According to GGA-PBE, Fe3Ge [Pm-3m, cubic] has a volume of the conventional unit cell of 48.12 Å³ and a number of atoms in the cell of 4.